[GGA-PBEsol] Mg2Nb2Ag5In (space group P4mm, no. 99): magnetic moment per formula unit = 0.00 μB